Calculations on PdAg in P21/m with r²SCAN yield a near-Fermi-level density of states (DOS, window half-width ≈ 0.2 eV) of 0.414 states/eV per atom, a ⟨v_F⟩ of 6.014 10⁵ m/s, a shear modulus (VRH average) of 40.81 GPa, a Hill Young's modulus E_H of 111.5 GPa, a ν_VRH of 0.366 and a polycrystalline longitudinal sound velocity of 4.168 km s⁻¹. Calculations on the O 1s level in Li4TaNb3O12 in R3 (reference: IrO2, in space group 136) with r²SCAN yield a core-level binding energy referenced to the VBM of 527.54 eV, a XPS chemical shift of -2.46 eV, an initial-state contribution to the core-level shift of -3.84 eV and a core-level shift due to final-state effects of 1.38 eV. Calculations on Sr2GeO4 in P21/m with r²SCAN yield an atomic volume of 15.7 Å³/atom. Calculations on K4BaU3O12 in Im-3m with r²SCAN yield an average volume of potassium atoms by Bader partitioning of 19.9 Å^3, an average volume of barium atoms by Bader partitioning of 22.5 Å^3, an average volume of uranium atoms by Bader partitioning of 14.5 Å^3 and an average volume of oxygen atoms by Bader partitioning of 16.5 Å^3. With rVV10, we obtain for C6H6Br2As2O in P-1 a lowest zone-centre optic mode frequency (negative when imaginary) of 19.05 cm^-1. Calculations on TmZnGa in P63/mmc with r²SCAN yield a spectral reflectance R(λ) at 450 nm of 39 %, a spectral reflectance R(λ) at 550 nm of 48 %, a spectral reflectance R(λ) at 633 nm of 60 % and a spectral reflectance R(λ) at 650 nm of 61 %. Calculations on P42/mnm MoO2(101) on F-43m GaP(110) with r2SCAN+rVV10 yield a minimum distance across the interface d_min of 1.67 Å and an interfacial dipole of -1.01 eV. Calculations on Zn4TlP3 in R-3m with r²SCAN yield a 3d orbital population per Zn atom (occupied states) of 10, an occupied Zn 3d band center relative to the Fermi level of -7.50 eV, a 6s orbital population per Tl atom (occupied states) of 1.9, an occupied Tl 6s band center relative to the Fermi level of -5.42 eV, a 6p orbital population per Tl atom (occupied states) of 1.1 and a 3p orbital population per P atom (occupied states) of 4.6. With r2SCAN+rVV10, we obtain for amorphous Ga–Ge–Te–Se (30 at.% Ga, 25 at.% Ge, 12 at.% Te and 33 at.% Se) (remark: a learned potential made the glass) a mean Born effective charge of gallium of 2.27 e, a mean Born effective charge of germanium of 0.93 e, a mean Born effective charge of selenium of -2.13 e and a mean Born effective charge of tellurium of -1.72 e. Calculations on Ca2Sc4As3O2 in I4/mmm with r²SCAN yield a plasma frequency ω_p of 2.60 eV, an rms Fermi velocity ⟨v_F²⟩^(1/2) of 3.61 ×10⁵ m/s, a ρλ of 28.0 ×10⁻¹⁶ Ω m², a plasma frequency along the direction where it is lowest of 0.80 eV, a maximum Drude plasma frequency of 3.14 eV and a ρλ product along the best axis of 19.4 ×10⁻¹⁶ Ω m². Calculations on Ti4Cr2SiC5 in P63/mmc (double counting: fixed, bands: r2scan, kelvin: 600) with r2SCAN+DMFT at 600 K with a fixed double counting yield a DMFT magnetic-ion character of the band-edge states (lesser of the two edge values, 0 if there is no gap or a broad band defines it) of 0.00 %. With HSE06, we obtain for Ni8AuInSn2 in P3m1 (at 4 GPa) a calculated energy band gap of 0.00 eV.